DFT results

copper titanium telluride Cu$_3$TiTe$_4$ (space group P$\bar{4}$3m), (100) slab / RPBE / DFT-RPBE adsorption energy E$_{ad}$ of molecularly adsorbed H$_2$ -0.25 eV